Calculated properties

- BMg₂N₃Zn (space group P6₃/mmc): hybrid DFT (HSE06) theoretical E_gap 2.05 eV
- Ba8Ge2Si (space group C2/m): DFT (r2SCAN) theoretical E_gap 0.11 eV
- CsSb2Br7 (space group P-1): r²SCAN+rVV10 theoretical E_gap 2.95 eV
- InSnTi₆ (space group P6̄m2), at the lattice parameters of Ti₆InGe: HISS theoretical E_gap 0.00 eV